orthorhombic ordered LaIn0.75Ga0.25 [#25] was studied in r2SCAN, where its N(E_F) equals 0.57 per eV per atom. Within r2SCAN, Ca3CrN3 [P63/m] is found to have a N(E_F) of 0.28 per eV per atom. Within r2SCAN, orthorhombic AlMoB4 [#71] is found to have a N(E_F) of 0.27 per eV per atom. Within r2SCAN, Tb5Ir4Ge10 [P4/mbm] is found to have a N(E_F) of 0.34 per eV per atom.